* tetragonal Sn4CdTe5 [I4/mmm]: DFT-PBEsol unit cell volume 604.3 Å³, number of formula units Z 2